Computed values

[DFT (PBEsol)] Mg4Te3Se (Pm-3m): cell volume (8 atoms) = 195.8 Å³, volume per atom = 24.47 Å³
[HSE06 hybrid DFT] Si3F10 (Pm): cell volume = 1286 Å³, number of atoms in the cell = 65
[PET-MAD-S 1.6 (machine-learned potential)] Cd8SeS3Te4 (Pm): cell volume = 487.3 Å³, number of formula units Z = 1
[r2SCAN meta-GGA] PbFCl-type lanthanum fluorosulfide: cell volume (Z = 2) = 114.6 Å³, volume per atom = 19.10 Å³
[DFT (PBEsol)] HfSiGe2 (R3m): cell volume (hexagonal axes) = 292.2 Å³, number of atoms in the cell = 12
[r2SCAN+U] Ca2GeVO6 (P21/c): cell volume (Z = 2) = 211.8 Å³, volume per atom = 10.59 Å³
[HSE06 hybrid DFT] sodium zinc bromide (Na2ZnBr4) (Pnma): cell volume = 863.0 Å³, number of atoms in the cell = 28, volume per atom = 30.82 Å³
[r2SCAN meta-GGA] K-Pb-Bi compound KPbBi (P63mc): cell volume (Z = 2) = 240.7 Å³
[rev-vdW-DF2] K4H3(OH) (Cm): cell volume = 351.2 Å³, number of atoms in the cell = 18, volume per atom = 19.51 Å³
[DFT (PBE)] lanthanum scandate (I4/mcm): cell volume (20 atoms) = 268.1 Å³, volume per atom = 13.40 Å³
[r2SCAN+D3(BJ)] Zn8InGa3Mg4 (P-1): cell volume = 266.8 Å³, number of formula units Z = 1
[DFT (PBEsol)] Al2NAs (R-3m): cell volume (hexagonal axes) = 366.8 Å³, number of formula units Z = 6, volume per atom = 15.28 Å³
[DFT-LDA] NaCl-type tin monosulfide: cell volume = 186.3 Å³, number of atoms in the cell = 8
[r2SCAN+SOC] Cd2Si2PSbAs2 (C2): cell volume = 394.6 Å³, number of formula units Z = 2
[BEEF-vdW] Ni2AuAgSb4 (P2/m): cell volume (8 atoms) = 172.2 Å³
[r2SCAN+D3(BJ)-ATM+SOC] Ti-Pd-Pt-In compound TiPdPtIn (F-43m): cell volume (Z = 4) = 261.3 Å³
[MACE-MPA-0+D3(BJ) (machine-learned potential)] yttrium scandium rhodium telluride (YScRh2Te2) (P-4m2): cell volume (Z = 1) = 127.8 Å³
[r2SCAN meta-GGA] Y2Ru4Ge2AsP (Amm2): cell volume (20 atoms) = 341.0 Å³
[r2SCAN meta-GGA] sodium indium sulfide (Na3InS3) (C2/c): cell volume = 1404 Å³, number of formula units Z = 8
[r2SCAN meta-GGA] strontium molybdenum oxide (SrMo2O4) (P-1): cell volume = 361.5 Å³, number of formula units Z = 4
[DFT (PBEsol)] Ru3Ni3Ge2Si2 (Cm): cell volume (20 atoms) = 270.9 Å³
[DFT-LDA] Ga2AlBSb4 (R3m): cell volume (hexagonal axes, 24 atoms) = 607.5 Å³
[DFT (PBEsol)] barium calcium zinc selenide (BaCaZnSe3) (Cm): cell volume = 1313 Å³, number of atoms in the cell = 48, volume per atom = 27.36 Å³
[DFT (PBE)] Er-Co-Tl compound ErCoTl4 (Cmcm): cell volume (Z = 4) = 601.0 Å³
[r2SCAN0] SnP2S6 (R3): cell volume (hexagonal axes) = 640.4 Å³, number of formula units Z = 3
[r2SCAN meta-GGA] hexagonal close-packed zinc: cell volume = 28.70 Å³, number of atoms in the cell = 2
[r2SCAN meta-GGA] aluminum gallium boride (AlGaB4) (C2/m): cell volume = 427.9 Å³, number of atoms in the cell = 48
[HSEsol] Ti7VO8(SO4)8 (P1): cell volume = 732.5 Å³, number of atoms in the cell = 56
[GFN1-xTB (tight binding)] ruthenium cobalt silicide (RuCo3Si8) (C2/m): cell volume (Z = 2) = 345.2 Å³, volume per atom = 14.38 Å³
[HSE06 hybrid DFT] Sc2SeS (R-3m): cell volume (hexagonal axes) = 225.7 Å³, number of atoms in the cell = 12, volume per atom = 18.80 Å³
[MS0] V-Ru-Ga compound VRu2Ga (Pm-3m): cell volume (Z = 4) = 213.4 Å³
[PET-OMat-S (machine-learned potential)] hafnium zirconium zinc nitride (Hf3ZrZn2N2) (Cm): cell volume = 252.6 Å³, number of atoms in the cell = 16